With r²SCAN+rVV10, we obtain for SnHgCu2TeSe3 in Cm an average partial charge on copper by Bader partitioning of 0.37 e, an average partial charge on mercury by Bader partitioning of 0.33 e, an average partial charge on tin by Bader partitioning of 1.09 e, an average partial charge on tellurium by Bader partitioning of -0.30 e and an average partial charge on selenium by Bader partitioning of -0.62 e.
With r2SCAN meta-GGA, we obtain for AuLa2Si2 in C2/m an average partial charge on lanthanum by Bader partitioning of 1.43 e, an average partial charge on gold by Bader partitioning of -1.36 e and an average partial charge on silicon by Bader partitioning of -0.75 e.
With r²SCAN+U, we obtain for Np3CmO8 in P-1 an average partial charge on neptunium by Bader partitioning of 2.62 e, a mean net Bader charge per curium atom of 2.17 e and an average partial charge on oxygen by Bader partitioning of -1.25 e.
Calculations on Ti4Sc2Ge3N3 in C2/c with r2SCAN meta-GGA yield an average partial charge on scandium by Bader partitioning of 1.60 e, an average partial charge on titanium by Bader partitioning of 1.50 e, an average partial charge on germanium by Bader partitioning of -1.14 e and an average partial charge on nitrogen by Bader partitioning of -1.93 e.
Calculations on Cd2TeSe in R3m with r²SCAN+rVV10 yield an average partial charge on cadmium by Bader partitioning of 0.71 e, an average partial charge on tellurium by Bader partitioning of -0.61 e and an average partial charge on selenium by Bader partitioning of -0.81 e.
With r²SCAN+rVV10, we obtain for SnTiTe2 in R-3m an average partial charge on titanium by Bader partitioning of 1.41 e, an average partial charge on tin by Bader partitioning of 0.22 e and an average partial charge on tellurium by Bader partitioning of -0.82 e.
Calculations on Cu9Ni3Sr in C2/m with r2SCAN meta-GGA yield an average partial charge on strontium by Bader partitioning of 1.34 e, an average partial charge on nickel by Bader partitioning of -0.24 e and an average partial charge on copper by Bader partitioning of -0.07 e.
Calculations on Ni9MoSc2 in P4/mmm with r2SCAN meta-GGA yield an average partial charge on scandium by Bader partitioning of 1.51 e, an average partial charge on molybdenum by Bader partitioning of 0.76 e and an average partial charge on nickel by Bader partitioning of -0.42 e.
Calculations on Ir8Co in I4/mmm with r2SCAN meta-GGA yield an average partial charge on cobalt by Bader partitioning of 0.57 e and an average partial charge on iridium by Bader partitioning of -0.07 e.
With r2SCAN meta-GGA, we obtain for In2MoHf5 in I4/mmm an average partial charge on hafnium by Bader partitioning of 0.68 e, an average partial charge on molybdenum by Bader partitioning of -1.37 e and an average partial charge on indium by Bader partitioning of -1.01 e.
With r2SCAN meta-GGA, we obtain for FeLu2B6 in Pbam an average partial charge on lutetium by Bader partitioning of 1.69 e, an average partial charge on iron by Bader partitioning of 0.36 e and an average partial charge on boron by Bader partitioning of -0.62 e.
With r2SCAN meta-GGA, we obtain for Nb3Mn4B7 in Cmcm an average partial charge on niobium by Bader partitioning of 1.42 e, an average partial charge on manganese by Bader partitioning of 0.38 e and an average partial charge on boron by Bader partitioning of -0.83 e.
With r2SCAN meta-GGA, we obtain for CaLi4As2 in R-3m an average partial charge on lithium by Bader partitioning of 0.85 e, an average partial charge on calcium by Bader partitioning of 1.43 e and an average partial charge on arsenic by Bader partitioning of -2.42 e.
With r2SCAN meta-GGA, we obtain for Ga3RhLa3 in C2/m an average partial charge on lanthanum by Bader partitioning of 1.29 e, an average partial charge on rhodium by Bader partitioning of -1.32 e and an average partial charge on gallium by Bader partitioning of -0.85 e.
With r2SCAN meta-GGA, we obtain for CFTSe (Cu2FeSnSe4) in I-42m an average partial charge on copper by Bader partitioning of 0.43 e, an average partial charge on iron by Bader partitioning of 0.93 e, an average partial charge on tin by Bader partitioning of 1.18 e and an average partial charge on selenium by Bader partitioning of -0.74 e.
Calculations on Ag4Sr3Si2 in C2/m with r2SCAN meta-GGA yield an average partial charge on strontium by Bader partitioning of 1.42 e, an average partial charge on silver by Bader partitioning of -0.69 e and an average partial charge on silicon by Bader partitioning of -0.75 e.
Calculations on Ir2MgPa2 in P4/mbm with r2SCAN meta-GGA yield an average partial charge on protactinium by Bader partitioning of 1.44 e, an average partial charge on magnesium by Bader partitioning of 1.23 e and an average partial charge on iridium by Bader partitioning of -2.06 e.
With r²SCAN+rVV10, we obtain for AuMnTe2 in P2_1/m an average partial charge on manganese by Bader partitioning of 0.93 e, an average partial charge on gold by Bader partitioning of -0.15 e and an average partial charge on tellurium by Bader partitioning of -0.39 e.
Calculations on PaCd2Cs3O6 in P-3m1 with r2SCAN meta-GGA yield an average partial charge on cesium by Bader partitioning of 0.84 e, an average partial charge on cadmium by Bader partitioning of 1.09 e, an average partial charge on protactinium by Bader partitioning of 2.95 e and an average partial charge on oxygen by Bader partitioning of -1.27 e.
Calculations on GaFe6Mn in P-6m2 with r2SCAN meta-GGA yield an average partial charge on manganese by Bader partitioning of 0.45 e, an average partial charge on iron by Bader partitioning of -0.06 e and an average partial charge on gallium by Bader partitioning of -0.07 e.
Calculations on KAs4O6Br in P6/mmm with r²SCAN+rVV10 yield an average partial charge on potassium by Bader partitioning of 0.91 e, an average partial charge on arsenic by Bader partitioning of 1.75 e, an average partial charge on oxygen by Bader partitioning of -1.20 e and an average partial charge on bromine by Bader partitioning of -0.70 e.
Calculations on Ba2Pd4SnSb3 in P-4m2 with r2SCAN meta-GGA yield an average partial charge on barium by Bader partitioning of 1.29 e, an average partial charge on palladium by Bader partitioning of -0.63 e, an average partial charge on tin by Bader partitioning of 0.25 e and an average partial charge on antimony by Bader partitioning of -0.10 e.
Calculations on Nb2W3Mo4 in P-3m1 with r2SCAN meta-GGA yield an average partial charge on niobium by Bader partitioning of 0.78 e, an average partial charge on tungsten by Bader partitioning of -0.30 e and an average partial charge on molybdenum by Bader partitioning of -0.16 e.
With r2SCAN meta-GGA, we obtain for Au6Ag3Ti in P2_1/m an average partial charge on titanium by Bader partitioning of 1.49 e, an average partial charge on silver by Bader partitioning of 0.21 e and an average partial charge on gold by Bader partitioning of -0.35 e.
With r2SCAN meta-GGA, we obtain for K4NaU3O12 in Im-3m an average partial charge on potassium by Bader partitioning of 0.87 e, an average partial charge on sodium by Bader partitioning of 0.89 e, an average partial charge on uranium by Bader partitioning of 2.98 e and an average partial charge on oxygen by Bader partitioning of -1.11 e.
Calculations on Ta2Y5O12 in C2/m with r2SCAN meta-GGA yield an average partial charge on yttrium by Bader partitioning of 2.25 e, an average partial charge on tantalum by Bader partitioning of 2.75 e and an average partial charge on oxygen by Bader partitioning of -1.40 e.
With r²SCAN+U, we obtain for Fe2Mn3Li5O10 in P-1 an average partial charge on lithium by Bader partitioning of 0.90 e, an average partial charge on manganese by Bader partitioning of 1.79 e, an average partial charge on iron by Bader partitioning of 1.86 e and an average partial charge on oxygen by Bader partitioning of -1.36 e.
With r2SCAN meta-GGA, we obtain for Pt2HfMg3 in Pmc2_1 an average partial charge on magnesium by Bader partitioning of 1.54 e, an average partial charge on hafnium by Bader partitioning of 1.67 e and an average partial charge on platinum by Bader partitioning of -3.15 e.
Calculations on Sc6C2O3N in C2/m with r2SCAN meta-GGA yield an average partial charge on scandium by Bader partitioning of 1.80 e, an average partial charge on carbon by Bader partitioning of -2.17 e, an average partial charge on oxygen by Bader partitioning of -1.51 e and an average partial charge on nitrogen by Bader partitioning of -1.92 e.
Calculations on Rb4CdPu3O12 in Im-3m with r²SCAN+U yield an average partial charge on rubidium by Bader partitioning of 0.85 e, an average partial charge on cadmium by Bader partitioning of 1.39 e, an average partial charge on plutonium by Bader partitioning of 2.68 e and an average partial charge on oxygen by Bader partitioning of -1.07 e.
Calculations on Sr3Tl2I8 in C2/m with r²SCAN+rVV10 yield an average partial charge on thallium by Bader partitioning of 0.65 e, an average partial charge on strontium by Bader partitioning of 1.54 e and an average partial charge on iodine by Bader partitioning of -0.74 e.
With r2SCAN meta-GGA, we obtain for Ga5Cu in Cmmm an average partial charge on copper by Bader partitioning of -0.25 e and an average partial charge on gallium by Bader partitioning of 0.05 e.